Calculated properties

| Compound | Symmetry | Functional | Result |
|---|---|---|---|
| Nb4VN5 | I4/m | DFT-PBEsol | unit cell volume (Z = 2) 203.1 Å³ |
| RbI | P63/mmc | DFT-PBEsol | unit cell volume (4 atoms) 194.2 Å³ |
| Ba | Im-3m | PET-MAD-S 1.6 (machine-learned potential) | cell volume (2 atoms) 125.9 Å³ |
| Li2TiTeO6 | R3 | revTPSS | volume of the conventional unit cell (hexagonal axes, Z = 3) 299.5 Å³; volume per atom 9.984 Å³ |
| alpha-GeSe | - | rev-vdW-DF2 | unit cell volume (Z = 4) 188.7 Å³ |
| CuNi12Co3 | P4/mmm | DFT-r2SCAN | conventional cell volume (16 atoms) 170.1 Å³ |
| Rb2GeClBr5 | I4mm | DFT-r2SCAN | cell volume V (18 atoms) 574.3 Å³ |
| Mg2Ba2Te3Se | Pm | SevenNet-l3i5 (machine-learned potential) | cell volume (8 atoms) 263.8 Å³ |
| Au4Ag2Cd3 | C2/m | DFT-r2SCAN | unit cell volume (Z = 2) 328.6 Å³ |
| BiLa4Sb3 | Pm-3m | PBE+D3(BJ) | cell volume V 274.7 Å³; number of atoms in the cell 8 |
| Ge3Si5 | I-42m | DFT-r2SCAN | cell volume V 335.8 Å³; number of formula units Z 2 |
| Cu3AlS4 | I-42m | DFT-HSE06 | unit cell volume 290.3 Å³; number of formula units Z 2 |
| Zr2BiKO6 | R3 | LAK | unit-cell volume (hexagonal axes) 441.5 Å³; number of formula units Z 3 |
| beta-alumina (Al11NaO17) | - | DFT-PBEsol | cell volume V 617.1 Å³; number of atoms in the cell 58; volume per atom 10.64 Å³ |
| Bi2CaO5 | Pbca | r²SCAN+rVV10 | unit cell volume 967.7 Å³; number of formula units Z 8 |
| Ag2Nb3 | Fmmm | BEEF-vdW | conventional cell volume (20 atoms) 364.4 Å³ |
| InBiS2 | P21/m | DFT-r2SCAN | cell volume V 215.7 Å³; number of atoms in the cell 8 |
| Th3Pd3Au | R-3 | DFT-PBE | conventional cell volume (hexagonal axes, Z = 6) 990.4 Å³ |
| YVO4 | I41/amd | DFT-PBEsol | conventional cell volume 315.6 Å³; number of atoms in the cell 24; volume per atom 13.15 Å³ |
| NiRbAsCl6 | P312 | r²SCAN+U+rVV10 | unit cell volume (Z = 1) 253.8 Å³; volume per atom 28.20 Å³ |
| TiUNa2O6 | R3 | HSEsol | unit cell volume (hexagonal axes) 393.3 Å³; number of atoms in the cell 30 |
| WO2Cl2·H2O | Pmn21 | DFT-r2SCAN | volume of the unit cell (Z = 2) 249.4 Å³ |
| VCuRb2S4 | Fddd | PBE0 | unit cell volume (Z = 8) 1761 Å³ |
| WO2 | Pnma | DFT-PBEsol | cell volume 143.4 Å³; number of atoms in the cell 12 |